Computed values

Ga0.875Mo0.125P (#216), substitutionally disordered alloy by DFT (r2SCAN) -> E_form -0.39 eV atom⁻¹
Sr3Ir2O7 (#13) by DFT (r2SCAN) -> E_form -2.02 eV atom⁻¹
C14H10N2O5Zn (#13) by r²SCAN+rVV10 -> E_form -0.33 eV atom⁻¹
ZrMnSb (#129) by DFT (PBEsol) -> E_form -0.42 eV atom⁻¹